First-principles data

formula & space group & method & result \\
\hline
AuBiMgTe$_3$ & P2$_1$/m & HSE06 & calculated band gap with SOC 0.00 eV \\
BrO$_8$PaS$_2$ & P$\bar{3}$m1 & r2SCAN shifted to the HSE06 gap + SOC & calculated onset–gap separation (E$_{onset}$ − E$_{gap}$) 0.01 eV; direct absorption edge (α = 10 μm⁻¹) 2.57 eV; α$_{direct}$ at λ = 589 nm 0.00 per μm; limiting efficiency of a 0.5-micrometre-thick solar cell based on the direct absorption spectrum 14.7 % \\
O$_4$SeV & P2$_1$/c & r2SCAN & shear modulus 34 GPa; modulus of elasticity 85 GPa \\
GaSeF & Pnnm & SevenNet-l3i5+D3(BJ) (machine-learned potential) & heat of formation -1.4 eV atom⁻¹ \\
F$_6$HgRbRh & P312 & r2SCAN & hole effective mass in the ab plane 34 m_0 \\
Cu host with Cl solute at T = 750 K & - & r2SCAN & grain boundary segregation free energy -1.06 eV; solute segregation energy at the strongest trapping site -1.34 eV; volume increase per atom of solute in solid solution 8.57 Å3 \\
AsP$_3$Sc$_8$Te$_3$ & R$\bar{3}$m & r2SCAN & ε′(633 nm) 6.3; dielectric loss factor ε″ at 633 nm wavelength 7.7 \\
CInNi$_2$Ru & P4/mmm & r2SCAN & bare intraband plasma frequency ħω_p 3.50 eV; minimum unscreened plasma energy over polarizations 3.13 eV; lowest plasmon excitation energy 15.30 eV; solar absorptance of an opaque sample 50 %; luminous transmittance of a 10 nm thick film 31 %; bandwidth of hyperbolic dispersion 0.00 eV \\